{"compound": "titanium tin oxide (Ti3Sn7O20)", "space_group": "Cmmm", "method": "HSE06, on the structure from r²SCAN, of the electrons alone, at long wavelengths", "n_HSE06": 2.104, "birefringence at the HSE06 level": 0.135}